Simulation summary

Q: What does r²SCAN give for Th₂CmO₆ [No. 164]?
A: The total magnetic moment is 6 μB per formula unit, the magnetic polarization J is 0.55 T and the spin polarization at E_F is 100 %.